When the Zr-Cd-Al compound ZrCd$_2$Al in Fm$\bar{3}$m, No. 225 is calculated with DFT-PBEsol, the formation energy is 0.10 eV per atom.